Computed values

[r²SCAN] Ra2AgF6 (Cmce): volume = 17.3 Å³ per atom